Simulation summary

formula, symmetry, theory, remark, formation energy [eV per atom], expt.
RhRu2TcB4, No. 187, GGA-PBEsol, -, -0.33, -
potassium ferrate, No. 62, HSE, -, -1.26, formation enthalpy -1027 kJ/mol
Sr8InAl2, Immm, r²SCAN, -, -0.13, -
CaPdO3, P63mc, r²SCAN, -, -1.51, -
Ca2Rh3PtAs4, P-4m2, r²SCAN, -, -0.81, -
Sr2ZnCoO2S2, P3m1, r²SCAN, -, -1.94, -
ZnBr2, I41/acd, revTPSS, it relaxed far from the starting structure, -0.87, formation enthalpy -328.7 kJ/mol (298 K)
Sn6Ni6Sc, No. 191, r²SCAN, -, -0.24, -
Sn4MoHf, No. 140, r²SCAN, -, -0.10, -
Pb2Sn2HgTe5, Cm, LDA, doubtful: it includes the strain energy of another functional's geometry, -0.23, -
Ag2HgSnS2Se2, C2, PET-OMat-S (machine-learned potential), -, -0.24, -
InLuO3, No. 36, rev-vdW-DF2, -, -2.66, -
GaScO3, No. 12, HSE, -, -2.58, -
Co2LiF6, No. 102, r2SCAN+U, -, -2.47, -
BiY6P2Se3, No. 12, r2SCAN+rVV10, -, -1.88, -
CrMgSi2O6, No. 15, r2SCAN+U, -, -2.87, -
Be2GeO4, Pnma, r²SCAN, -, -2.40, -
V4O5F7, P1, r2SCAN+U, -, -2.75, -
Co4Si, No. 87, AM05, doubtful: it includes the strain energy of another functional's geometry, -0.26, -
SnBa4As4, No. 137, r2SCAN+rVV10, -, -1.19, -
YNa2RbI6, No. 146, r2SCAN+rVV10, -, -1.55, -
GaCu2Mn, No. 123, PET-OMat-S (machine-learned potential), -, -0.05, -
Al2Rh3Mn, No. 123, r²SCAN, -, -0.96, -
WPtSe3, No. 2, r2SCAN+rVV10, -, -0.41, -
CePt2, Fd-3m, r²SCAN, -, -1.13, -
InNi2Cu, No. 119, RPA@r2SCAN, -, -0.07, -
PuAgS2, No. 11, r²SCAN, -, -1.37, -
osmium disilicide, No. 123, r²SCAN, -, -0.20, OsSi2 (Cmce): formation enthalpy -24.6 kcal/mol (298 K)
bismuth manganite, No. 9, HSE06+D3, -, -1.54, -
Bi3Ca2Sr3, No. 193, r2SCAN+rVV10, -, -1.06, -
cesium hydroxide, No. 36, r2SCAN+D4, -, -1.43, "CsOH (Cmcm): formation enthalpy -406.7 kJ/mol, or -1.405 eV/atom (298 K)"
Ir2AsO5, No. 10, r2SCAN+rVV10, -, -0.92, -